Q: What does rigid-ion Morse (force field) give for orthorhombic Ba<sub>2</sub>SiO<sub>4</sub>?
A: The volume of the conventional unit cell (28 atoms) is 462.2 Å³.

Q: What does SevenNet-l3i5 (machine-learned potential) give for LiNa2CuSe2 (space group P-6m2)?
A: The volume of the conventional unit cell (Z = 1) is 121.6 Å³ and the volume per atom is 20.27 Å³.

Task: estimate the DFT-r2SCAN result for Ag5Pb2O6 (space group P1).
Answer: volume of the conventional unit cell 193.8 Å³ and number of formula units Z 1

Q: What does r2SCAN+U give for Fe1 Hg2 O6 W1 (space group C2/m)?
A: The volume of the conventional unit cell (40 atoms) is 698.4 Å³.

Task: estimate the r2SCAN+rVV10 result for K3 Sb1 Se4 (space group R3c).
Answer: volume of the conventional unit cell (hexagonal axes) 1509 Å³ and number of atoms in the cell 48

Task: estimate the OFR2 result for Ag8 Sc1 Ti1 (space group P4/m).
Answer: volume of the conventional unit cell 168.3 Å³ and number of atoms in the cell 10

Task: estimate the DFT-r2SCAN result for Nd2B5C3 (space group Amm2).
Answer: volume of the conventional unit cell (20 atoms) 229.6 Å³

Q: What does r2SCAN+D4 give for Cl1 F5 Te1 (space group P2<sub>1</sub>)?
A: The volume of the conventional unit cell is 248.2 Å³ and the number of formula units Z is 2.

Q: What does DFT-HSE06 give for Al2 Cd1 Te4 (space group P-42m)?
A: The volume of the conventional unit cell (7 atoms) is 229.9 Å³.

Q: What does EAM (force field) give for Cu5 Pt3 (space group P4/mmm)?
A: The volume of the conventional unit cell is 98.19 Å³, the number of atoms in the cell is 8 and the volume per atom is 12.27 Å³.

Task: estimate the PET-OMat-S (machine-learned potential) result for chalcopyrite BeSiAs<sub>2</sub>.
Answer: volume of the conventional unit cell 310.0 Å³ and number of formula units Z 4

Q: What does DFT-r2SCAN give for KLiSiAs2 (space group Fddd)?
A: The volume of the conventional unit cell (80 atoms) is 1936 Å³ and the volume per atom is 24.20 Å³.